DFT results

With r2SCAN, we obtain for BeGa2SiN4 [I-42m] an electron band mass of 0.34 m_0.

With r2SCAN+rVV10, we obtain for the double perovskite La2NiRuO6(010) surface (11.3 Å thick film) a net spin moment of 0.4 μ_B/atom.

With r2SCAN + spin-orbit coupling, we obtain for rhombohedral strontium calcium tin sulfide Sr3Ca3SnS8 [#166] an intrinsic electron or hole concentration at 900 K of 1e+16 cm^-3.

With r2SCAN, we obtain for trigonal lithium lanthanum iridium hydride Li2LaIrH8 [#147] an electron density-of-states effective mass of 1.5 m_0, an effective density of states at the conduction band edge at 300 K of 4.6e+19 cm^-3, an energy difference between the first and second conduction bands of 0.78 eV, a valence-band hole effective mass of 0.59 m_0, a valence band DOS mass of 0.94 m_0 and a N_v at 300 K of 2.3e+19 cm^-3.